Calculated properties

Formula & Symmetry & Theory & Mean distance from Mg to its 6 nearest neighbours [Å] \\
\hline
Mg3CaAsSe2Cl & No. 71 & HSE06 & 2.818 \\